Formula & Space group & Theory & Remark & Result \\
\hline
Mn$_{10}$Ge$_3$Si$_3$ & P$\bar{6}$2m & r²SCAN & - & unit cell volume 212.5 Å³; number of formula units Z 1 \\
ZrTlGeTe & P4/nmm & r²SCAN & - & unit cell volume (Z = 2) 196.2 Å³ \\
SrBi$_3$ & Pm$\bar{3}$n & GGA-PBE & - & unit cell volume 269.4 Å³; number of formula units Z 2 \\
RhCuAl$_2$ & Fm$\bar{3}$m & r²SCAN & - & unit cell volume 210.4 Å³; number of formula units Z 4 \\
CdZnO2 & R3m & GGA-PBEsol & - & unit cell volume (hexagonal axes) 167.0 Å³; number of formula units Z 3 \\
ScTi$_3$Ag$_4$ & I4mm & GGA-PBEsol & - & unit cell volume 273.3 Å³; number of formula units Z 2 \\
CsHgF$_4$ & C2/c & r²SCAN & - & unit cell volume (Z = 4) 487.7 Å³ \\
RbTaN2 & I-42d & GGA-PBE & - & unit cell volume 323.2 Å³; number of atoms in the cell 16; volume per atom 20.20 Å³ \\
Hf$_5$Ti$_2$B$_2$ & P2$_1$/m & r²SCAN & - & unit cell volume (Z = 8) 1233 Å³ \\
ordered YSc$_{0.5}$In$_{0.5}$N$_2$ & P4/mmm & BEEF-vdW & - & unit cell volume (8 atoms) 109.9 Å³ \\
B2 ScCu & Pm$\bar{3}$m & r2SCAN+rVV10 & - & unit cell volume 33.52 Å³; number of atoms in the cell 2 \\
Ge$_2$C$_3$ & Imma & GFN1-xTB (tight binding) & - & unit cell volume 258.4 Å³; number of formula units Z 4 \\
Sn$_6$P$_3$Se$_4$S$_2$ & C2/m & BEEF-vdW & - & unit cell volume 778.5 Å³; number of formula units Z 2 \\
AcNi$_4$Pb & Cmmm & r²SCAN & - & unit cell volume 204.6 Å³; number of atoms in the cell 12 \\
ZrP$_2$S$_6$ & P4$_2$/m & GGA-PBE & - & unit cell volume (Z = 2) 455.2 Å³ \\
ZrMoS$_4$ & P$\bar{6}$m2 & rev-vdW-DF2 & - & unit cell volume 119.3 Å³; number of atoms in the cell 6 \\
Ta$_3$Te$_5$ & P2$_1$/m & r2SCAN+rVV10 & - & unit cell volume 821.1 Å³; number of formula units Z 4; volume per atom 25.66 Å³ \\
SnPb$_3$ & I$\bar{4}$2d & PET-MAD-S 1.6 (machine-learned potential) & - & unit cell volume 502.5 Å³; number of atoms in the cell 16 \\
NiAs-type CrSe & P6$_3$/mmc & GGA-PBE & not the ground state & unit cell volume 75.28 Å³; number of atoms in the cell 4; volume per atom 18.82 Å³ \\
KAgAlF$_6$ & C2 & GGA-PBEsol & - & unit cell volume 285.7 Å³; number of atoms in the cell 18 \\
Na$_2$Mn$_2$Si$_2$O$_7$ & P2$_1$/c & r2SCAN+U & - & unit cell volume (52 atoms) 665.6 Å³ \\
ZnHf4Se8 & Pmma & r2SCAN+rVV10 & - & unit cell volume 622.7 Å³; number of atoms in the cell 26 \\
Sc$_5$Ge$_4$ & Pnma & r²SCAN & - & unit cell volume (36 atoms) 713.2 Å³ \\
BeSO4 & I-4 & r2SCAN+rVV10 & - & unit cell volume 135.1 Å³; number of formula units Z 2 \\